Simulation summary

GeSi4C5 in I-4 by r2SCAN => unit-cell volume 212.6 Å³, number of formula units Z 2, volume per atom 10.63 Å³
Sc9Al3SO2 in P-3m1 by r2SCAN => unit-cell volume (15 atoms) 273.2 Å³, volume per atom 18.21 Å³
Sc2O3 in R3m by rigid-ion Morse (force field) => unit-cell volume (hexagonal axes, 15 atoms) 189.8 Å³
Ba3Cu2ScInO5Te2 in Cmcm by HSE06 => unit-cell volume (Z = 4) 1059 Å³
SnPtS2Se2 in P2/m by r²SCAN+D3(BJ) => unit-cell volume (6 atoms) 135.3 Å³, volume per atom 22.54 Å³
Cd5SeTe4 in I-4m2 by HSE06 => unit-cell volume (20 atoms) 679.9 Å³, volume per atom 33.99 Å³
Zr2W3B3 in P2/m by r2SCAN => unit-cell volume 1062 Å³, number of atoms in the cell 80
Al5P2As3 in I-4m2 by r2SCAN => unit-cell volume 438.3 Å³, number of atoms in the cell 20, volume per atom 21.92 Å³
Ba2Ca2Mg3 in Cmmm by r2SCAN => unit-cell volume (Z = 2) 553.1 Å³, volume per atom 39.51 Å³
Ga5Al2SbAs6 in R3m by GFN1-xTB (tight binding) => unit-cell volume (hexagonal axes) 1010 Å³, number of atoms in the cell 42, volume per atom 24.05 Å³
α-Ti by r²SCAN+D4 => unit-cell volume 34.44 Å³, number of atoms in the cell 2
Cs3KPd in Pm-3m by PBE => unit-cell volume (Z = 1) 358.9 Å³
SiC in Iba2 by r2SCAN => unit-cell volume (16 atoms) 161.0 Å³
SnSiGe2 in R3m by PBEsol => unit-cell volume (hexagonal axes) 298.0 Å³, number of formula units Z 3
PdAl2Se4 in P-42m by PET-OMAD-S (machine-learned potential) => unit-cell volume 163.6 Å³, number of atoms in the cell 7
MgCu2-type SrAl2 in Fd-3m by r²SCAN+SOC => unit-cell volume (24 atoms) 564.4 Å³
ordered GaAs0.5P0.5 in P-4m2 by GFN1-xTB (tight binding) => unit-cell volume (8 atoms) 185.7 Å³, volume per atom 23.22 Å³
Sc2AgAuSn2 in Pm by r2SCAN => unit-cell volume (Z = 4) 542.4 Å³, volume per atom 22.60 Å³
Sr3P2H4 in R-3m by r²SCAN+rVV10 => unit-cell volume (hexagonal axes) 532.4 Å³, number of atoms in the cell 27
CuAuO2 in P2_1/m by rev-vdW-DF2 => unit-cell volume (16 atoms) 212.7 Å³
LuNi2Si2 in I4/mmm by r2SCAN => unit-cell volume 142.5 Å³, number of formula units Z 2
MgCd2HgSSe3 in Pm by PET-OMAD-S (machine-learned potential) => unit-cell volume 215.0 Å³, number of formula units Z 1
Zn3Al4Ga in R-3m by MACE-MPA-0 (machine-learned potential) => unit-cell volume (hexagonal axes, Z = 3) 391.5 Å³, volume per atom 16.31 Å³
CrSn2TaO8 in Immm by MACE-MPA-0 (machine-learned potential) => unit-cell volume (48 atoms) 571.9 Å³, volume per atom 11.91 Å³